| crystal | space group | theory | number of 4s electrons per germanium atom in filled states | E$_{F}$-referenced center of mass of the occupied Ge 4s partial DOS [eV] | number of 4p electrons per germanium atom in filled states | number of 5s electrons per antimony atom in filled states | E$_{F}$-referenced center of mass of the occupied Sb 5s partial DOS [eV] | number of 5p electrons per antimony atom in filled states |
|---|---|---|---|---|---|---|---|---|
| Ge$_{2}$SbSe$_{3}$ | No. 11 | r²SCAN+rVV10 | 1.7 | -7.79 | 2.2 | 1.8 | -9.03 | 2.8 |